Simulation summary

FeNi8 (I4/mmm), (301) surface, ending in FeNi8 over FeNi8 by DFT (r2SCAN) => work function 4.9 eV